We ran LAK on Sc2GaN3 (C2/m) and found that its unit cell volume (24 atoms) is 264.9 Å³.
When zinc-blende GaAs (#216) is calculated with Tersoff (force field), the unit cell volume (Z = 4) is 180.6 Å³.
When B2 Ca2 Pt5 Sc1 (#127) is calculated with r2SCAN, the unit cell volume is 316.6 Å³ and the number of formula units Z is 2.
When ilmenite-type MgSnO₃ is calculated with r2SCAN, the unit cell volume (hexagonal axes) is 338.7 Å³, the number of formula units Z is 6 and the volume per atom is 11.29 Å³.
When Cr1 Nb6 (#12) is calculated with BEEF-vdW, the unit cell volume (Z = 2) is 242.0 Å³ and the volume per atom is 17.28 Å³.
When Ga1 In1 La1 (#187) is calculated with PBEsol, the unit cell volume is 77.12 Å³ and the number of formula units Z is 1.
When Li3Pd2Br7 (P-1) is calculated with r2SCAN+rVV10, the unit cell volume (Z = 1) is 275.3 Å³ and the volume per atom is 22.94 Å³.
We ran r2SCAN+rVV10 on Fe1 Ga2 Ge1 (#102) and found that its unit cell volume (16 atoms) is 245.3 Å³.